Simulation summary

NbHf2CN2 (space group #107) was studied in DFT-PBEsol, where its K0 equals 290 GPa.
Within SCAN, IrLi (space group #187) (remark: doubtful) is found to have an average vF of 4.831 10⁵ m/s.
Within vdW-DF, SrLaBi (space group Imm2) (remark: doubtful: it includes the strain energy of another functional's geometry) is found to have an E_mix (ref. Sr2Bi and La2Bi, both I4/mmm) of 93.50 meV atom⁻¹.
URb2F6 (space group #63) was studied in DFT-r2SCAN (remark: the magnetic order is undecided), where its net magnetic moment μ equals 0.22 μB per atom.